Computed values

LuWO4Cl [P-1], at 300 K; DFT-r2SCAN; wavenumber below which modes carry 50% of the heat in a polycrystal with 100 nm grains: 49 1/cm; wavenumber below which modes carry 90% of the heat in a polycrystal with 100 nm grains: 220 1/cm
Na2CeCdO4 [P2/m], 300 K; DFT-r2SCAN; wavenumber below which modes carry 50% of the heat in a polycrystal with 100 nm grains: 76 1/cm; wavenumber below which modes carry 90% of the heat in a polycrystal with 100 nm grains: 264 1/cm